Calculated properties

Formula & Space group & Method & Remark & Ratio of bulk to shear moduli (K/G) & Longitudinal speed of sound [km/s] & Shear wave velocity [km/s] & Debye sound velocity vD [km/s] & Debye temperature θD [K] & Minimum lattice thermal conductivity κ_min [W/(m K)] \\
\hline
Hf4 Mn3 Rh1 & No. 10 & r2SCAN & metallic, and in good metals electrons carry most of the heat & 2.23 & 3.85 & 2.04 & 2.28 & 261 & 0.65 \\
Zr2TaS6 & C2/m & r2SCAN+rVV10 & metallic, and in good metals electrons carry most of the heat & 1.45 & 4.08 & 2.45 & 2.71 & 290 & 0.64 \\
Au1 Fe2 Pd8 & No. 12 & r2SCAN & metallic, and in good metals electrons carry most of the heat & 3.13 & 4.61 & 2.18 & 2.45 & 297 & 0.83 \\
Ga2 Ge5 Y4 & No. 10 & r2SCAN & metallic, and in good metals electrons carry most of the heat & 1.42 & 5.13 & 3.09 & 3.42 & 368 & 0.82 \\
Bi1 In2 Se4 & No. 87 & r2SCAN+rVV10 & - & 1.51 & 2.64 & 1.57 & 1.74 & 167 & 0.34 \\
Cr1 Cu1 F6 K1 & No. 14 & r2SCAN+U & - & 2.02 & 4.65 & 2.54 & 2.83 & 354 & 0.96 \\
Al1 Ca1 O6 Te1 & No. 163 & r2SCAN & metallic, and in good metals electrons carry most of the heat & 2.25 & 6.39 & 3.38 & 3.78 & 487 & 1.4 \\
Co2 Ge2 La1 Mg1 & No. 99 & r2SCAN & metallic, and in good metals electrons carry most of the heat & 1.98 & 4.53 & 2.49 & 2.78 & 312 & 0.76 \\
Ba1 In1 Sb1 & No. 62 & r2SCAN+rVV10 & metallic, and in good metals electrons carry most of the heat & 1.77 & 3.16 & 1.79 & 1.99 & 179 & 0.34 \\
Ba2SrV2O8 & R3m & r2SCAN & - & 2.60 & 5.01 & 2.52 & 2.83 & 340 & 0.91 \\
ScFe2Pt9 & P4/mmm & r2SCAN & metallic, and in good metals electrons carry most of the heat & 2.49 & 4.56 & 2.33 & 2.61 & 315 & 0.84 \\
Dy1 Ge1 Sn1 & No. 63 & r2SCAN & metallic, and in good metals electrons carry most of the heat & 1.58 & 4.01 & 2.35 & 2.60 & 270 & 0.59 \\
Ni2RhSe6 & C2/m & r2SCAN+rVV10 & metallic, and in good metals electrons carry most of the heat & 2.10 & 3.86 & 2.08 & 2.32 & 262 & 0.64 \\
YMgGa4 & Immm & r2SCAN & metallic, and in good metals electrons carry most of the heat & 1.40 & 4.93 & 2.98 & 3.29 & 367 & 0.85 \\
Na₆P₄O₁₀·4H₂O & No. 2 & r2SCAN & - & 1.93 & 5.52 & 3.06 & 3.41 & 453 & 1.3 \\
Pt1 Se2 & No. 61 & r2SCAN+rVV10 & - & 2.30 & 2.88 & 1.51 & 1.69 & 177 & 0.41 \\